Computed values

| compound | space group | theory | volume of the conventional unit cell [Å³] | number of formula units Z |
|---|---|---|---|---|
| Zn4GeSiO8 | I-4 | rigid-ion Morse (force field) | 327.7 | 2 |